Simulation summary

Crystal, Space group, System, Method, Remark, Result
Sr4SeS5, Cm, -, r2SCAN meta-GGA, -, softest optical mode frequency at q = 0 (negative if unstable) 53.77 cm^-1; mean high-frequency relative permittivity 5.770; orientationally averaged refractive index in the long-wavelength limit 2.402
La2In2Ga, "C2/m, no. 12", -, r2SCAN meta-GGA, -, interband contribution to ε2 at 3 eV 11; interband contribution to ε2 at 5 eV 8.5
Ni5Pt7, "P-1, no. 2", -, r2SCAN meta-GGA, -, saturation magnetisation μ_0M_s 0.51 T; spin polarization at the Fermi level -56 %
PtNb4S8, "P63/mmc, no. 194", -, r2SCAN meta-GGA, -, mean atomic volume 18.2 A^3/atom
Ba3Zr2O7, "I4/mmm, no. 139", "Zr-on-Ba antisite defect, 4e site (0, 0, 0.19)", HSE06 hybrid DFT, further charges may be stable, (+1/+2) thermodynamic transition level above the valence band edge 4.37 eV; (+1/+2) thermodynamic transition level below the conduction band edge 0.32 eV
PmTb3S6, P21/m, -, HSE06 hybrid DFT, 4f levels left out, calculated direct band gap 1.83 eV
Ir4Si5, "P21/m, no. 11", temperature: 600 K, r2SCAN meta-GGA, -, median mean free path Λ of thermal energy carriers 23 nm; median phonon group velocity (heat-carrying modes) 2.5 km s⁻¹; τ_median of heat-conducting phonons 9.1 ps
MnCoSb, "P4/nmm, no. 129", -, r2SCAN meta-GGA, -, N(EF) with SOC 0.36 per eV per atom
Na3CoSc3O8, "R-3m, no. 166", -, r²SCAN+U, -, hull distance 52 meV/atom; ρ_calc 3.65 g/cm3
Rb2HgPdBr6, "I4/mmm, no. 139", -, r²SCAN+rVV10, -, DOS effective mass md* of the conduction band 1.5 m0; effective conduction band density of states (300 K) 4.7e+19 cm⁻³; energy offset of the second conduction band from the first 1.79 eV; mh* 0.49 m0; hole density-of-states effective mass 1.5 m0; Nv at 300 K 4.7e+19 cm⁻³
ScOsB2, "Pnma, no. 62", -, r2SCAN meta-GGA, "metallic, and in good metals electrons carry most of the heat", K/G 1.73; P-wave velocity VP 6.71 km s⁻¹; transverse sound velocity 3.84 km s⁻¹; mean sound velocity vm 4.26 km s⁻¹; Debye temperature TD 566 K; amorphous limit of the lattice thermal conductivity 1.6 W/(m·K)
AlVF5, Immm, -, r²SCAN+U, -, ∂Eg/∂p 1.4 meV/GPa; calculated derivative of the band gap with respect to ln V -0.15 eV; calculated derivative of the smallest direct gap with respect to ln V 0.02 eV; fractional change in magnetic moment per fractional change in volume 0.01; modulus of hydrostatic compression 110 GPa
Ba2PdGa7, "P-4m2, no. 115", -, r2SCAN meta-GGA, -, unscreened plasma energy of the conduction electrons 4.07 eV; smallest principal Drude plasma energy ħω_p 3.18 eV; lowest volume plasmon energy Ep 11.96 eV; plasmonic FOM (−Re ε/Im ε) at 633 nm 0.15; solar energy absorption of an opaque layer 39 %; visible light transmittance of a 10 nm film 20 %
Sc5Si2Sb2, Cmce, -, r2SCAN meta-GGA, -, formation energy per atom -0.98 eV/atom
RuIrAu2, "I-4m2, no. 119", -, r2SCAN meta-GGA, -, mean atomic volume 15.5 A^3/atom
Ce2PrPm3N6, "C2/m, no. 12", -, r2SCAN meta-GGA, -, nearest-neighbour Ce–N distance 2.51 angstrom; nearest-neighbour Pm–N distance 2.51 angstrom; nearest-neighbour Pr–N distance 2.59 angstrom
BaSn2Te3, "P-3m1, no. 164", -, r²SCAN+rVV10, -, average vibrational frequency of the barium atoms 84 cm^-1; average vibrational frequency of the tin atoms 66 cm^-1; average vibrational frequency of the tellurium atoms 82 cm^-1
La2Sn3Bi3, "Pmmm, no. 47", -, r²SCAN+rVV10, -, interband contribution to ε2 at 0.5 eV 110; interband contribution to ε2 at 0.75 eV 68; interband contribution to ε2 at 1 eV 33; interband contribution to ε2 at 1.25 eV 21; interband contribution to ε2 at 1.5 eV 20; interband contribution to ε2 at 2 eV 22
jamesonite (Pb4FeSb6S14), -, -, r²SCAN0, -, aggregate shear modulus 13.9 GPa; isotropic modulus of elasticity E 35.5 GPa; ν_iso 0.280; second-order elastic constant C11 35.4 GPa; second-order elastic constant C12 15.5 GPa; second-order elastic constant C13 26.0 GPa
CaCu4P2, P42/mnm, -, r²SCAN + spin-orbit coupling, "The undoped crystal's own electrons and holes change the coefficient by 10 μV/K or more up to 10²¹ per cm³ at 300 K, up to 10²¹ at 600 K and up to 10²¹ at 900 K, and the second set's often at heavier doping and lower temperature too. Those values, of which some even have their sign reversed, hang on the overlap, and on giving electrons and holes the same relaxation time. r2SCAN can close a real gap", "S (undoped, τ ∝ 1/DOS, 300 K) -10 μV/K; S (undoped, τ ∝ 1/DOS, 600 K) -12 μV/K; S (undoped, τ ∝ 1/DOS, 900 K) -12 μV/K"
Ni5Al3, "Cmmm, no. 65", (010)-plane biaxial strain: +3%, DFT-LDA, -, softest optical mode frequency at q = 0 (negative if unstable) 111.5 cm^-1
UMnAsN, P4/nmm, -, r2SCAN meta-GGA, -, electron occupation of the 6d subshell per uranium atom 1.9; normalized first moment of the occupied U 6d projected density of states about EF -4.20 eV; electron occupation of the 5f subshell per uranium atom 2.8; normalized first moment of the occupied U 5f projected density of states about EF -1.17 eV; electron occupation of the 3d subshell per manganese atom 5.6; normalized first moment of the occupied Mn 3d projected density of states about EF -3.45 eV
K2S3, "Cmc21, no. 36", -, r²SCAN+rVV10, -, average vibrational frequency of the potassium atoms 117 cm^-1; average vibrational frequency of the sulfur atoms 210 cm^-1
Bi7Nb3O18, "P1, no. 1", "Sn substituting for Bi, site 1a: 0.91 0.71 0.41", r²SCAN with HSE06 band edges, -, (-1/+1) thermodynamic transition level above the valence band edge 1.72 eV; (-1/+1) thermodynamic transition level below the conduction band edge 1.53 eV